1. tetragonal BaFeRhP2 in I-4m2, +1% uniaxial strain along [001], other dimensions held: PBEsol+DMFT electronic heat capacity coefficient 5.565 mJ/(mol K²)
2. orthorhombic ScPdGa(001) in Pnma, 3.7 Å film: PBEsol+DMFT electronic heat capacity coefficient 8.241 mJ/(mol K²)
3. tetragonal MoCuAl in P4/nmm: PBEsol+DMFT electronic heat capacity coefficient 2.850 mJ/(mol K²)
4. tetragonal Ta2MoGa2(100) in P4/mbm, 6.7 Å film: PBEsol+DMFT electronic heat capacity coefficient 11.190 mJ/(mol K²)
5. rhombohedral Co2AgCu(11-20) in R-3m, 6.5 Å film: PBEsol+DMFT electronic heat capacity coefficient 138.68 mJ/(mol K²)
6. tetragonal ScRhAu2(100) in I-4m2, 6.1 Å film: PBEsol+DMFT electronic heat capacity coefficient 5.656 mJ/(mol K²)
7. cubic Ta2Co6B(111) in Fm-3m, 4.2 Å film: PBEsol+DMFT electronic heat capacity coefficient 68.445 mJ/(mol K²)
8. rhombohedral molybdenum diboride (MoB2): PBEsol+DMFT electronic heat capacity coefficient 2.382 mJ/(mol K²) [experiment: MoB2 (phase not stated): Sommerfeld coefficient = 3.39 mJ/(mol K²)]
9. rhombohedral VS2 (vanadium disulfide) in R-3m, +0.8% biaxial strain in the (0001) plane: PBEsol+DMFT electronic heat capacity coefficient 9.150 mJ/(mol K²)
10. trigonal HfV2S4Se2 in P-3m1: PBEsol+DMFT electronic heat capacity coefficient 51.111 mJ/(mol K²)
11. TaRuCoGa in F-43m, +2% biaxial strain in the (111) plane: PBEsol+DMFT electronic heat capacity coefficient 18.900 mJ/(mol K²)
12. tetragonal Y3Ru2Pt in P4/mmm: PBEsol+DMFT electronic heat capacity coefficient 5.928 mJ/(mol K²)
13. tetragonal CuNi2Sn in P4/mmm: PBEsol+DMFT electronic heat capacity coefficient 6.868 mJ/(mol K²)
14. γ-trititanium pentoxide (Ti3O5), -3.6% uniaxial strain along [100]: PBEsol+DMFT electronic heat capacity coefficient 17.656 mJ/(mol K²)
15. tetragonal Ti2FeIr2CoAl2 in P-4m2: PBEsol+DMFT electronic heat capacity coefficient 19.256 mJ/(mol K²)
16. monoclinic NiSn2P3 in Cm: PBEsol+DMFT electronic heat capacity coefficient 5.046 mJ/(mol K²)